Computed values

With HSE06, we obtain for CsLiPbO3 (P21/m) a calculated minimum direct energy gap of 2.91 eV.
Calculations on K3O4Sb (P2/c) with PBE yield a net magnetization of 0.0 Bohr magnetons per atom.
Calculations on Os4W (P2_1/m) with r2SCAN yield a calculated energy band gap of 0.0 eV.
With r2SCAN+rVV10, we obtain for AgCl6Cs2Tc (Fm-3m) a density of 4.27 g/cc, a signed distance to the hull of all other phases (positive above) of 86 meV atom⁻¹ and an atomization energy per atom of 3.45 eV/atom.